Crystal & Space group & Method & Result \\
\hline
S1 Si1 Te1 & P2$_1$/c & vdW-DF-cx & unit-cell volume (12 atoms) 338.5 Å³; volume per atom 28.21 Å³ \\
Cs4 Pt1 Sn9 & P6$_3$mc & r2SCAN+rVV10 & unit cell volume 1359 Å³; number of atoms in the cell 28 \\
Co2 Sb3 & R-3c & r²SCAN & cell volume V (hexagonal axes) 572.4 Å³; number of formula units Z 6 \\
Au5 Sr5 Zn2 & C2/m & r²SCAN & volume of the conventional unit cell 655.9 Å³; number of atoms in the cell 24 \\
Nb1 Sb1 Se4 & P-1 & r2SCAN+rVV10 & unit cell volume (Z = 2) 308.5 Å³ \\
Ba1 Bi1 O6 Sb1 Sr1 & P-1 & r²SCAN & unit-cell volume (Z = 2) 305.2 Å³ \\
Nb4CN3 & Amm2 & r2SCAN+SOC & cell volume V (16 atoms) 176.0 Å³ \\
Cu2 Hg1 S3 Se1 Sn1 & Cm & MACE-MPA-0 (machine-learned potential) & cell volume V (16 atoms) 365.1 Å³; volume per atom 22.82 Å³ \\
Ge2 Hf1 Nb1 Sb2 & P4mm & r²SCAN & cell volume V 119.5 Å³; number of atoms in the cell 6; volume per atom 19.91 Å³ \\
B1 Bi2 Sc4 & I4/mmm & r²SCAN & unit-cell volume (14 atoms) 320.5 Å³; volume per atom 22.89 Å³ \\
As2 Bi1 Y3 & P-3m1 & r²SCAN & unit cell volume 321.4 Å³; number of atoms in the cell 12 \\
ScAl6GaN8 & P3m1 & PET-MAD-S 1.6 (machine-learned potential) & conventional cell volume 176.2 Å³; number of atoms in the cell 16; volume per atom 11.01 Å³ \\
Pt2Se & Pm-3n & r2SCAN+rVV10 & unit-cell volume 358.6 Å³; number of formula units Z 6 \\
Al1 Y3 & Pm-3m & GGA-PBEsol & volume of the unit cell (4 atoms) 104.7 Å³ \\
orthorhombic GeS & Pnma & OFR2 & cell volume 164.9 Å³; number of formula units Z 4 \\
C2 Hf1 Nb1 & P-6m2 & MACE-MPA-0 (machine-learned potential) & unit cell volume 54.57 Å³; number of atoms in the cell 4 \\